DFT results

Formula & Functional & CBM effective mass [m₀] \\
\hline
CaO6Si2Zn clinopyroxene & r²SCAN & 0.43 \\